Calculated properties

formula & symmetry & system & functional & remark & transition level above valence band (+6/+5) [eV] & transition level below conduction band (+6/+5) [eV] & transition level above valence band (+5/+4) [eV] & transition level below conduction band (+5/+4) [eV] & transition level above valence band (+4/+3) [eV] & transition level below conduction band (+4/+3) [eV] \\
\hline
ceria (ceric oxide) & Fm-3m & chromium interstitial & r2SCAN with HSE06 band edges & further charges may be stable & 0.07 & 3.45 & 0.61 & 2.90 & 1.54 & 1.97 \\